Computed values

Al₂ZnAu₄Y (R3̄m, rhombohedral)
functional: DFT-r2SCAN
wavelength (dip in reflectance): 420 nm
reflectance (dip in reflectance): 52 %

Sr2NiPdIn4 (Amm2)
functional: DFT-r2SCAN
wavelength (dip in reflectance): 620 nm
reflectance (dip in reflectance): 49 %